| Crystal | Space group | System | Theory | Remark | Result |
|---|---|---|---|---|---|
| FeBaSeO6 | P312, trigonal | at the lattice parameters of BaFeTeO6 | SevenNet-l3i5 (machine-learned potential) | - | lowest optical phonon at the zone centre (negative if imaginary) 74.02 cm⁻¹ |
| Zn<sub>2</sub>AgZr<sub>3</sub> | No. 99 | - | PBEsol | - | lowest optical phonon at the zone centre (negative if imaginary) 78.13 cm⁻¹; resistivity from phonons at 300 K (in the basal plane) 38.38 μΩ cm; resistivity from phonons at 300 K (along c) 56.96 μΩ cm; electron-phonon coupling constant λ 0.422; electrons' mean free path at 300 K 5.127 nm |
| Cr<sub>2</sub>Mg<sub>2</sub>O<sub>7</sub> | No. 12 | - | PBEsol | - | lowest optical phonon at the zone centre (negative if imaginary) 121.9 cm⁻¹ |
| Ga<sub>2</sub>FeSi | No. 194 | - | PET-OMat-S (machine-learned potential) | - | lowest optical phonon at the zone centre (negative if imaginary) 90.14 cm⁻¹ |
| TiSe | P-6m2 | - | HSE06 | - | lowest optical phonon at the zone centre (negative if imaginary) 266.1 cm⁻¹ |
| NiBa<sub>2</sub>TeO<sub>6</sub> | No. 225 | - | r2SCAN | not the ground state | lowest optical phonon at the zone centre (negative if imaginary) 127.6 cm⁻¹ |
| CdHgZnTe3 | Imm2 | - | PET-OMAD-S (machine-learned potential) | - | lowest optical phonon at the zone centre (negative if imaginary) 25.16 cm⁻¹; mean lattice thermal conductivity at 300 K 1.413 W/(m K); mean lattice thermal conductivity at 300 K with a single isotope of each element 1.425 W/(m K) |
| Mg2Hg2S3Se | R3m | on the lattice of Mg2Cd2S3Se | HSE06 | - | lowest optical phonon at the zone centre (negative if imaginary) 22.33 cm⁻¹ |
| SnHfO | No. 156 | - | r2SCAN+rVV10 | - | lowest optical phonon at the zone centre (negative if imaginary) 66.19 cm⁻¹ |
| ZnNaCsO<sub>2</sub> | No. 15 | - | PBEsol | - | lowest optical phonon at the zone centre (negative if imaginary) 50.29 cm⁻¹; mean electronic relative permittivity 3.848; long-wavelength refractive index (mean over directions) 1.962 |
| AgCa<sub>2</sub>As | No. 225 | - | BEEF-vdW | - | lowest optical phonon at the zone centre (negative if imaginary) 73.19 cm⁻¹ |
| ZrMgNa<sub>2</sub>S<sub>4</sub> | No. 10 | - | SevenNet-l3i5 (machine-learned potential) | - | lowest optical phonon at the zone centre (negative if imaginary) 61.67 cm⁻¹ |
| ZrFe<sub>2</sub>SrO<sub>6</sub> | No. 123 | - | rigid-ion Morse (force field) | - | lowest optical phonon at the zone centre (negative if imaginary) -183.4 cm⁻¹ |
| ordered ScMoSn<sub>0.75</sub>Ge<sub>0.25</sub> | No. 107 | - | PET-OMat-S (machine-learned potential) | - | lowest optical phonon at the zone centre (negative if imaginary) 40.62 cm⁻¹ |
| TlZnSr<sub>4</sub> | No. 123 | - | MACE-MPA-0 (machine-learned potential) | - | lowest optical phonon at the zone centre (negative if imaginary) 32.13 cm⁻¹ |
| SnIn<sub>2</sub>AgAu<sub>2</sub> | No. 115 | (001) biaxial strain, ε<sub>∥</sub> = -2.25%, ε<sub>⊥</sub> = 0 | PBEsol | - | lowest optical phonon at the zone centre (negative if imaginary) 39.69 cm⁻¹ |
| SrAuAs | P63/mmc | on the lattice of SrAgAs | PET-OMAD-S (machine-learned potential) | - | lowest optical phonon at the zone centre (negative if imaginary) 52.88 cm⁻¹ |
| Ba<sub>3</sub>SeTe<sub>2</sub> | No. 164 | - | PBEsol | - | lowest optical phonon at the zone centre (negative if imaginary) 56.04 cm⁻¹; mean lattice thermal conductivity at 300 K 4.291 W/(m K); lattice thermal conductivity across the c axis at 300 K 4.087 W/(m K); lattice thermal conductivity along the c axis at 300 K 4.700 W/(m K); mean lattice thermal conductivity at 300 K with a single isotope of each element 4.365 W/(m K) |
| InWO<sub>4</sub> | No. 65 | (001) biaxial strain, ε<sub>∥</sub> = +3%, ε<sub>⊥</sub> = 0 | HSE06 | - | lowest optical phonon at the zone centre (negative if imaginary) 102.6 cm⁻¹ |
| NaLiCd2I6 | Cm | - | PBEsol | - | lowest optical phonon at the zone centre (negative if imaginary) 15.09 cm⁻¹; mean electronic relative permittivity 4.310; long-wavelength refractive index (mean over directions) 2.076 |
| ZrAu<sub>4</sub>S<sub>4</sub> | No. 121 | - | PBEsol | - | lowest optical phonon at the zone centre (negative if imaginary) 12.33 cm⁻¹ |
| RuY | No. 194 | - | r2SCAN | - | lowest optical phonon at the zone centre (negative if imaginary) 83.26 cm⁻¹; resistivity from phonons at 300 K (in the basal plane) 55.06 μΩ cm; resistivity from phonons at 300 K (along c) 2.815 μΩ cm; electron-phonon coupling constant λ 0.368; electrons' mean free path at 300 K 16.02 nm |
| Sn<sub>3</sub>FeRe<sub>2</sub> | No. 65 | at the lattice parameters of Mn<sub>2</sub>FeSn<sub>3</sub> | SevenNet-0 (machine-learned potential) | - | lowest optical phonon at the zone centre (negative if imaginary) -41.32 cm⁻¹ |
| B19 AuTi | No. 51 | under biaxial strain of -2% in the (100) plane | EAM (force field) | - | lowest optical phonon at the zone centre (negative if imaginary) 50.92 cm⁻¹ |
| Al<sub>4</sub>Rh<sub>3</sub>Ru | No. 123 | - | MACE-MPA-0 (machine-learned potential) | - | lowest optical phonon at the zone centre (negative if imaginary) 94.16 cm⁻¹ |
| Al<sub>2</sub>Cu<sub>3</sub>Ti | No. 123 | - | r2SCAN | - | lowest optical phonon at the zone centre (negative if imaginary) 119.7 cm⁻¹ |
| MnB | No. 63 | - | PBEsol | - | lowest optical phonon at the zone centre (negative if imaginary) 261.0 cm⁻¹ |
| Cd3S2Se | Immm | - | PBEsol | - | lowest optical phonon at the zone centre (negative if imaginary) 53.72 cm⁻¹ |
| KCoO2 | P4/nmm | +1% biaxial strain in the (001) plane | PET-OMat-S (machine-learned potential) | not the ground state | lowest optical phonon at the zone centre (negative if imaginary) 113.8 cm⁻¹ |
| B2 CoAl | Pm-3m | +2.4% shear strain between [110] and [001] | MEAM (force field) | - | lowest optical phonon at the zone centre (negative if imaginary) 280.5 cm⁻¹ |
| ordered Hg<sub>0.2</sub>Cd<sub>0.8</sub>S<sub>0.2</sub>Te<sub>0.8</sub> | No. 160 | under biaxial strain of +1.6% in the (0001) plane | GAM | - | lowest optical phonon at the zone centre (negative if imaginary) 17.77 cm⁻¹ |
| Re<sub>5</sub>V<sub>3</sub> | No. 123 | - | PET-OMat-S (machine-learned potential) | - | lowest optical phonon at the zone centre (negative if imaginary) 71.76 cm⁻¹ |